DFT results

[MACE-MPA-0 (machine-learned potential)] TiZrHf2O8 [Pmm2]: unit cell volume = 134.7 Å³, number of formula units Z = 1, volume per atom = 11.23 Å³
[mBEEF] KCsS [R-3m]: cell volume (hexagonal axes) = 730.5 Å³, number of atoms in the cell = 18, volume per atom = 40.58 Å³
[PET-OMat-S (machine-learned potential)] M'-type gadolinium tantalate: cell volume V = 155.7 Å³, number of atoms in the cell = 12, volume per atom = 12.97 Å³
[r2SCAN+U] K3CuO2 [P41212]: unit cell volume (48 atoms) = 962.9 Å³
[r2SCAN+U] CrNiCsBr6 [F-43m]: unit cell volume (36 atoms) = 1095 Å³
[r2SCAN] Al2Cu2PtIrHf2 [P4mm]: cell volume V (8 atoms) = 125.0 Å³
[r2SCAN] V3Re2Ru2Al [R-3m]: conventional cell volume (hexagonal axes) = 325.4 Å³, number of formula units Z = 3, volume per atom = 13.56 Å³
[r2SCAN] LaY4P5 [R-3m]: volume of the conventional unit cell (hexagonal axes) = 716.9 Å³, number of atoms in the cell = 30
[RPBE] dithallium tritelluride [Cc] (remark: it relaxed far from the starting structure): unit-cell volume = 838.4 Å³, number of formula units Z = 4
[WC] Sn2CaBaO6 [Fm-3m]: volume of the unit cell = 553.8 Å³, number of atoms in the cell = 40
[r2SCAN+U] Ni2BaRb3F9 [P-3m1]: unit-cell volume = 251.8 Å³, number of formula units Z = 1
[PET-OMAD-S (machine-learned potential)] InAs4Al2N7 [R3m]: unit cell volume (hexagonal axes, 42 atoms) = 613.4 Å³
[mBEEF] calcium pyrotantalate [C2/m]: volume of the conventional unit cell (Z = 2) = 359.7 Å³
[optB86b-vdW] Cd2RbBO3BrCl [R3]: cell volume V (hexagonal axes, 27 atoms) = 705.9 Å³
[r2SCAN] InAuCuZr [F-43m]: cell volume (Z = 4) = 287.8 Å³, volume per atom = 17.99 Å³
[PET-MAD-S 1.6 (machine-learned potential)] SnMg3Se2Te2 [R3m]: cell volume (hexagonal axes, Z = 3) = 600.8 Å³
[r2SCAN] La3CaP2Se2 [R-3m]: cell volume (hexagonal axes) = 664.3 Å³, number of atoms in the cell = 24
[r2SCAN+rVV10] chalcopyrite copper indium telluride: unit cell volume = 476.8 Å³, number of atoms in the cell = 16
[r2SCAN] Os4ThAs9P3 [R3]: unit-cell volume (hexagonal axes) = 905.2 Å³, number of atoms in the cell = 51
[LDA] beryllium hydride [P42/mnm]: cell volume V (6 atoms) = 32.50 Å³
[PBEsol] BiCa3O6 [R-3]: cell volume V (hexagonal axes) = 440.3 Å³, number of formula units Z = 3, volume per atom = 14.68 Å³
[r2SCAN] Cu3YTe3 [R-3]: conventional cell volume (hexagonal axes) = 1003 Å³, number of atoms in the cell = 42
[r2SCAN+rVV10] elpasolite NpNaCs2Cl6: volume of the unit cell (Z = 4) = 1267 Å³, volume per atom = 31.67 Å³
[r2SCAN+rVV10] Au5Pb [P-62m]: conventional cell volume = 118.6 Å³, number of atoms in the cell = 6